Computed values

Compound & Space group & System & Method & Remark & Result \\
\hline
wurtzite gallium(III) antimonide & P63mc & V_Ga & r2SCAN+rVV10 with HSE06 band edges & - & (-/0) level relative to the valence band maximum 0.02 eV; (-/0) level's depth below the conduction band minimum 0.72 eV; (2-/-) level relative to the valence band maximum 0.12 eV; (2-/-) level's depth below the conduction band minimum 0.62 eV; (3-/2-) level relative to the valence band maximum 0.37 eV; (3-/2-) level's depth below the conduction band minimum 0.37 eV \\
Cl3 I2 Ta1 & P-1 & W_Ta & HSE06 hybrid DFT & - & (0/+) level relative to the valence band maximum 0.53 eV; (0/+) level's depth below the conduction band minimum 1.92 eV; (-/0) level relative to the valence band maximum 1.96 eV; (-/0) level's depth below the conduction band minimum 0.49 eV \\
Pa1 Rb1 S3 & Pm-3m & V_Pa & r2SCAN+rVV10 with HSE06 band edges & - & (0/+) level relative to the valence band maximum 0.48 eV; (0/+) level's depth below the conduction band minimum 1.64 eV; (-/0) level relative to the valence band maximum 0.72 eV; (-/0) level's depth below the conduction band minimum 1.40 eV; (5-/-) level relative to the valence band maximum 0.99 eV; (5-/-) level's depth below the conduction band minimum 1.14 eV \\
La3 O6 Y1 & Ia-3 & N_O & HSE06 hybrid DFT & further charges may be stable & (2+/3+) level relative to the valence band maximum 1.12 eV; (2+/3+) level's depth below the conduction band minimum 3.41 eV; (0/2+) level relative to the valence band maximum 1.67 eV; (0/2+) level's depth below the conduction band minimum 2.87 eV; (-/0) level relative to the valence band maximum 2.21 eV; (-/0) level's depth below the conduction band minimum 2.32 eV \\
MgCN2 & R-3m & Mg vacancy & HSE06 hybrid DFT & further charges may be stable & (2-/-) level relative to the valence band maximum 0.93 eV; (2-/-) level's depth below the conduction band minimum 4.15 eV \\
high-pressure clinoenstatite (magnesium metasilicate) & C2/c & N_O, Wyck. 8f, x/a = 0.15, y/b = 0.44, z/c = 0.58 & HSE06 hybrid DFT & further charges may be stable & (-/0) level relative to the valence band maximum 2.46 eV; (-/0) level's depth below the conduction band minimum 4.17 eV \\
wurtzite gallium mononitride & - & nearest-neighbor Be_Ga–Mg_Ga pair & HSE06 hybrid DFT & - & (2-/-) level relative to the valence band maximum 0.93 eV; (2-/-) level's depth below the conduction band minimum 2.26 eV \\
Au3SbS3 & R3c & Sb vacancy & r2SCAN with HSE06 band edges & - & (2-/-) level relative to the valence band maximum 1.32 eV; (2-/-) level's depth below the conduction band minimum 0.69 eV; (3-/2-) level relative to the valence band maximum 1.36 eV; (3-/2-) level's depth below the conduction band minimum 0.64 eV \\
matlockite-type strontium fluoride chloride & - & F_i & HSE06 hybrid DFT & - & (-/+) level relative to the valence band maximum 1.95 eV; (-/+) level's depth below the conduction band minimum 5.41 eV \\
cubic scandium(III) oxide & - & Zn_i & DD-RSH-CAM & - & (0/2+) level relative to the valence band maximum 5.57 eV; (0/2+) level's depth below the conduction band minimum 1.71 eV; (-/0) level relative to the valence band maximum 6.36 eV; (-/0) level's depth below the conduction band minimum 0.92 eV; (2-/-) level relative to the valence band maximum 6.39 eV; (2-/-) level's depth below the conduction band minimum 0.89 eV \\
Mg3ZnS4 & P-43m & Al on Mg's site & r2SCAN with HSE06 band edges & - & (0/+) level relative to the valence band maximum 4.02 eV; (0/+) level's depth below the conduction band minimum 0.08 eV \\
Cu2GaAlO4 & P-3m1 & Si on Ga's site & r2SCAN with HSE06 band edges & - & (0/+) level relative to the valence band maximum 2.80 eV; (0/+) level's depth below the conduction band minimum 0.09 eV \\
CsNO2 (caesium nitrite) & P3121 & K_Cs & DD-RSH-CAM & - & (0/+) level relative to the valence band maximum 2.08 eV; (0/+) level's depth below the conduction band minimum 5.62 eV \\
huntite-type neodymium gallium borate & - & V_O, Wyck. 18f, x/a = 0.03, y/b = 0.22, z/c = 0.19 & HSE06 hybrid DFT & 4f levels left out & (0/2+) level relative to the valence band maximum 3.85 eV; (0/2+) level's depth below the conduction band minimum 2.79 eV; (2-/0) level relative to the valence band maximum 5.22 eV; (2-/0) level's depth below the conduction band minimum 1.42 eV \\
Cu1 S7 Si1 Y3 & P63 & V_Si & HSE06 hybrid DFT & further charges may be stable & (0/2+) level relative to the valence band maximum 0.99 eV; (0/2+) level's depth below the conduction band minimum 1.76 eV; (2-/0) level relative to the valence band maximum 1.41 eV; (2-/0) level's depth below the conduction band minimum 1.34 eV; (4-/2-) level relative to the valence band maximum 1.87 eV; (4-/2-) level's depth below the conduction band minimum 0.87 eV \\
F6 Pd1 Rb2 & Fm-3m & Ba_Rb & r2SCAN with HSE06 band edges & further charges may be stable; Its formation energy is below zero at every Fermi level, so either the crystal takes up this defect in bulk, or a competing phase that would limit it isn't listed & (0/+) level relative to the valence band maximum 2.25 eV; (0/+) level's depth below the conduction band minimum 2.36 eV \\
K3PaSn2S6 & C2/m & K vacancy, site 4g at 0 0.32 0 & r2SCAN+rVV10 with HSE06 band edges & - & (-/0) level relative to the valence band maximum 0.02 eV; (-/0) level's depth below the conduction band minimum 2.04 eV \\
As1 Ru1 Ta1 & F-43m & H_i & HSE06 hybrid DFT & - & (-/+) level relative to the valence band maximum 1.22 eV; (-/+) level's depth below the conduction band minimum 0.11 eV \\
MgZnSn2As4 & I-4 & Li on Mg's site & r2SCAN+rVV10 with HSE06 band edges & - & (-/0) level relative to the valence band maximum 0.02 eV; (-/0) level's depth below the conduction band minimum 0.95 eV \\
Mo1 Se2 Te2 W1 & P-6m2 & Gd_W & HSE06 hybrid DFT & further charges may be stable; 4f levels left out & (-/0) level relative to the valence band maximum 0.07 eV; (-/0) level's depth below the conduction band minimum 0.98 eV \\
beta-trisilicon tetranitride & P63/m & nearest-neighbor Ge_Si–Si_N pair & HSE06 hybrid DFT & Ge_Si–Si_N can rearrange into a lower defect & (2+/3+) level relative to the valence band maximum 1.10 eV; (2+/3+) level's depth below the conduction band minimum 4.68 eV \\
Cd2SeS & P-4m2 & S on Cd's site & HSE06 hybrid DFT & - & (2-/-) level relative to the valence band maximum 1.66 eV; (2-/-) level's depth below the conduction band minimum 0.10 eV \\
Fe1 P1 S1 & P21/c & O_S & r2SCAN with HSE06 band edges & further charges may be stable & (+/2+) level relative to the valence band maximum 0.60 eV; (+/2+) level's depth below the conduction band minimum 0.59 eV; (0/+) level relative to the valence band maximum 0.65 eV; (0/+) level's depth below the conduction band minimum 0.55 eV; (-/0) level relative to the valence band maximum 0.86 eV; (-/0) level's depth below the conduction band minimum 0.34 eV \\
quartz (silicon(IV) oxide) & P3221 & nearest-neighbor Zr_Si–V_Si pair & r2SCAN meta-GGA & Zr_Si–v_Si can rearrange into a lower defect & (-/0) level relative to the valence band maximum 1.65 eV \\
Dy2 S4 Zn1 & Pnma & V_Zn & r2SCAN with HSE06 band edges & 4f levels left out & (2-/-) level relative to the valence band maximum 1.05 eV; (2-/-) level's depth below the conduction band minimum 2.27 eV \\
Ge1 S3 Si1 & P21/c & H_i & r2SCAN+rVV10 with HSE06 band edges & - & (-/+) level relative to the valence band maximum 1.33 eV; (-/+) level's depth below the conduction band minimum 1.56 eV \\
Ba1 F2 O7 Si2 Y2 & P-1 & V_Si, Wyck. 2i, x/a = 0.27, y/b = 0.93, z/c = 0.22 & r2SCAN with HSE06 band edges & further charges may be stable & (+/2+) level relative to the valence band maximum 0.64 eV; (+/2+) level's depth below the conduction band minimum 6.29 eV; (0/+) level relative to the valence band maximum 1.75 eV; (0/+) level's depth below the conduction band minimum 5.18 eV; (2-/0) level relative to the valence band maximum 2.71 eV; (2-/0) level's depth below the conduction band minimum 4.22 eV \\
F2 Mg2 O3 Se1 & Pnma & F_i & HSE06 hybrid DFT & - & (-/+) level relative to the valence band maximum 1.92 eV; (-/+) level's depth below the conduction band minimum 4.89 eV \\
alpha-Zn2V2O7 & C2/c & interstitial O & HSE06 hybrid DFT & - & (2-/0) level relative to the valence band maximum 2.95 eV; (2-/0) level's depth below the conduction band minimum 1.09 eV \\
Be1 Mg1 P4 Si2 & I-4 & C_P & HSE06 hybrid DFT & further charges may be stable & (0/+) level relative to the valence band maximum 0.09 eV; (0/+) level's depth below the conduction band minimum 1.89 eV; (-/0) level relative to the valence band maximum 0.25 eV; (-/0) level's depth below the conduction band minimum 1.72 eV \\
HfZrO4 (hafnium zirconate) & Pc & nearest-neighbor Al_Hf–Si_Hf pair, chemically ordered alloy & PBE0 & the host may rearrange around Al_Hf–Si_Hf(+1) & (0/+) level relative to the valence band maximum 1.14 eV \\
κ-aluminium oxide & - & N_O, Wyck. 4a, frac. coords. 0.02 0.82 0.13 & HSE06 hybrid DFT & further charges may be stable & (-/0) level relative to the valence band maximum 1.98 eV; (-/0) level's depth below the conduction band minimum 5.01 eV \\